compound  space group  functional  shortest interatomic contact [Å]
ordered Mg0.4Zn0.6S0.2Se0.8  Cm, No. 8  HSE  2.365